Calculated properties

We ran DFT (PBE) on wurtzite indium monophosphide [P6_3mc, #186] and found that its conventional cell volume (Z = 2) is 105.8 Å³ and its volume per atom is 26.44 Å³.
We ran rev-vdW-DF2 on aluminium monosulfide (AlS) [C2/m, #12] and found that its conventional cell volume is 174.3 Å³, its number of atoms in the cell is 8 and its volume per atom is 21.79 Å³.
We ran r2SCAN meta-GGA on PbGe2Si2 [R3m] and found that its conventional cell volume (hexagonal axes) is 745.6 Å³, its number of formula units Z is 6 and its volume per atom is 24.85 Å³.
We ran DFT (PBEsol) on Pb2TiSnO6 (lead titanium tin oxide) [Fm-3m, #225] and found that its conventional cell volume (Z = 4) is 510.4 Å³.
When Ge2Sn3O10 [Cmmm, #65] is calculated with r2SCAN meta-GGA, the conventional cell volume is 655.8 Å³ and the number of formula units Z is 4.
We ran DFT (PBE) on U2Ru3Si (uranium ruthenium silicide) [R-3m, #166] and found that its conventional cell volume (hexagonal axes) is 299.3 Å³ and its number of atoms in the cell is 18.
When YScCu2In [P42/mnm] is calculated with r2SCAN meta-GGA, the conventional cell volume (20 atoms) is 389.2 Å³.
When intermetallic La3Pt8Ga [R3m, #160] is calculated with r2SCAN meta-GGA, the conventional cell volume (hexagonal axes, Z = 3) is 707.8 Å³.
We ran r2SCAN meta-GGA on EuFCl [P4/nmm, #129] and found that its conventional cell volume is 116.5 Å³, its number of atoms in the cell is 6 and its volume per atom is 19.42 Å³.
We ran r2SCAN meta-GGA on Fe2Ni5Pd2 [C2/m] and found that its conventional cell volume is 214.4 Å³ and its number of atoms in the cell is 18.
When HfTi2CrC4 (hafnium titanium chromium carbide) [C2/m, #12] is calculated with SevenNet-l3i5 (machine-learned potential), the conventional cell volume (16 atoms) is 165.9 Å³.
We ran DFT-LDA on intermetallic Rh5Pt [Cmmm, #65] and found that its conventional cell volume is 162.5 Å³, its number of atoms in the cell is 12 and its volume per atom is 13.55 Å³.